Formula, Symmetry, Functional, Result
PdTiP, P6̄2m, DFT (r2SCAN), unit cell volume 129.3 Å³; number of atoms in the cell 9
WTeMoO₉, P3m1, DFT (PBEsol), unit-cell volume (12 atoms) 162.2 Å³